- P6Pd20Pm3 [Fm-3m]: r2SCAN, quasi-harmonic to first order, at constant pressure, with the electrons' part, if any r2SCAN-calculated heat capacity Cp at 300 K 716 J/(mol K)
- AlSbO4 [P21/c]: r2SCAN, quasi-harmonic to first order, at constant pressure, with the electrons' part, if any r2SCAN-calculated heat capacity Cp at 300 K 103.2 J/(mol K)
- GdB2C2 [P4/mbm]: r2SCAN, quasi-harmonic to first order, at constant pressure, with the electrons' part, if any r2SCAN-calculated heat capacity Cp at 300 K 72.5 J/(mol K)
- Al2La2Pb3 [C2/m]: r2SCAN, quasi-harmonic to first order, at constant pressure, with the electrons' part, if any r2SCAN-calculated heat capacity Cp at 300 K 175.7 J/(mol K)
- GaAsO4 [Cmmm]: r2SCAN, quasi-harmonic to first order, at constant pressure, with the electrons' part, if any r2SCAN-calculated heat capacity Cp at 300 K 105.0 J/(mol K) [expt.: GaAsO4 (P3121): heat capacity = 118.26 J/(mol K) (298 K)]
- AlO3Rh [C2/m]: r2SCAN, quasi-harmonic to first order, at constant pressure, with the electrons' part, if any r2SCAN-calculated heat capacity Cp at 300 K 85.0 J/(mol K)
- Al4As4Ca [P-3m1]: r2SCAN, quasi-harmonic to first order, at constant pressure, with the electrons' part, if any r2SCAN-calculated heat capacity Cp at 300 K 203.4 J/(mol K)
- Cu3Mg2SbO6 [R-3c]: r2SCAN, quasi-harmonic to first order, at constant pressure, with the electrons' part, if any r2SCAN-calculated heat capacity Cp at 300 K 230 J/(mol K)
- In4AsP3 [Amm2]: r2SCAN, quasi-harmonic to first order, at constant pressure, with the electrons' part, if any r2SCAN-calculated heat capacity Cp at 300 K 184.0 J/(mol K)
- In2SbP [I-42d]: r2SCAN, quasi-harmonic to first order, at constant pressure, with the electrons' part, if any r2SCAN-calculated heat capacity Cp at 300 K 94.0 J/(mol K)
- KLiZnO2 [C2/m]: r2SCAN, quasi-harmonic to first order, at constant pressure, with the electrons' part, if any r2SCAN-calculated heat capacity Cp at 300 K 104.5 J/(mol K)
- magnesium thioaluminate (MgAl2S4) [Cmcm]: r2SCAN, quasi-harmonic to first order, at constant pressure, with the electrons' part, if any r2SCAN-calculated heat capacity Cp at 300 K 148.4 J/(mol K)
- Bi2Na5Nd3O10 [P-1]: r2SCAN+rVV10, quasi-harmonic to first order, at constant pressure, with the electrons' part, if any r2SCAN-calculated heat capacity Cp at 300 K 436 J/(mol K)
- CdO [F-43m]: r2SCAN, quasi-harmonic to first order, at constant pressure, with the electrons' part, if any r2SCAN-calculated heat capacity Cp at 300 K 42.6 J/(mol K) [expt.: CdO (rock-salt, Fm-3m): heat capacity = 43.6 J/(mol K) (298 K)]
- AgTa4S8 [P63/mmc]: r2SCAN, quasi-harmonic to first order, at constant pressure, with the electrons' part, if any r2SCAN-calculated heat capacity Cp at 300 K 296 J/(mol K)
- CaO6PtSn2 [Cmmm]: r2SCAN, quasi-harmonic to first order, at constant pressure, with the electrons' part, if any r2SCAN-calculated heat capacity Cp at 300 K 194 J/(mol K)
- Ag2Se3Si [P21/c]: r2SCAN, quasi-harmonic to first order, at constant pressure, with the electrons' part, if any r2SCAN-calculated heat capacity Cp at 300 K 142.2 J/(mol K)
- Ni2GaO4 [Fd-3m]: r2SCAN, quasi-harmonic to first order, at constant pressure, with the electrons' part, if any r2SCAN-calculated heat capacity Cp at 300 K 140.0 J/(mol K)
- CaN2W [P63/mmc]: r2SCAN, quasi-harmonic to first order, at constant pressure, with the electrons' part, if any r2SCAN-calculated heat capacity Cp at 300 K 72.4 J/(mol K)
- Cs2Li2O4Si [P-1]: r2SCAN, quasi-harmonic to first order, at constant pressure, with the electrons' part, if any r2SCAN-calculated heat capacity Cp at 300 K 172.8 J/(mol K)
- AlNbO3 [P-6m2]: r2SCAN, quasi-harmonic to first order, at constant pressure, with the electrons' part, if any r2SCAN-calculated heat capacity Cp at 300 K 84.5 J/(mol K)
- B21N5O24 [P312]: r2SCAN, quasi-harmonic to first order, at constant pressure, with the electrons' part, if any r2SCAN-calculated heat capacity Cp at 300 K 590 J/(mol K)
- YAl(BO3)2 [R-3]: r2SCAN, quasi-harmonic to first order, at constant pressure, with the electrons' part, if any r2SCAN-calculated heat capacity Cp at 300 K 152 J/(mol K)
- gallium niobate (GaNbO4) [C2/m]: r2SCAN, quasi-harmonic to first order, at constant pressure, with the electrons' part, if any r2SCAN-calculated heat capacity Cp at 300 K 112.2 J/(mol K)
- N6Ti4Y [Cmcm]: r2SCAN, quasi-harmonic to first order, at constant pressure, with the electrons' part, if any r2SCAN-calculated heat capacity Cp at 300 K 206 J/(mol K)
- MgNi3P2 [C2/m]: r2SCAN, quasi-harmonic to first order, at constant pressure, with the electrons' part, if any r2SCAN-calculated heat capacity Cp at 300 K 138.0 J/(mol K)
- CaCu2Si [P63/mmc]: r2SCAN, quasi-harmonic to first order, at constant pressure, with the electrons' part, if any r2SCAN-calculated heat capacity Cp at 300 K 95.2 J/(mol K)
- Be15LiPd2 [P-6m2]: r2SCAN, quasi-harmonic to first order, at constant pressure, with the electrons' part, if any r2SCAN-calculated heat capacity Cp at 300 K 317 J/(mol K)
- chalcopyrite CuGaS2 [I-42d]: r2SCAN+rVV10, quasi-harmonic to first order, at constant pressure, with the electrons' part, if any r2SCAN-calculated heat capacity Cp at 300 K 90.0 J/(mol K) [expt.: heat capacity = 89.2 J/(mol K) (single crystal)]
- FeTi [Pm-3m]: r2SCAN, quasi-harmonic to first order, at constant pressure, with the electrons' part, if any r2SCAN-calculated heat capacity Cp at 300 K 44.8 J/(mol K) [expt.: heat capacity = 46.75 J/(mol K) (298 K)]
- polar orthorhombic zirconium dioxide (ZrO2): r2SCAN, quasi-harmonic to first order, at constant pressure, with the electrons' part, if any r2SCAN-calculated heat capacity Cp at 300 K 57.3 J/(mol K) [expt.: ZrO2 (phase not stated): heat capacity = 56.4 J/(mol K) (298 K)]
- orthorhombic calcium hafnate (CaHfO3) [Pnma]: r2SCAN, quasi-harmonic to first order, at constant pressure, with the electrons' part, if any r2SCAN-calculated heat capacity Cp at 300 K 101.5 J/(mol K)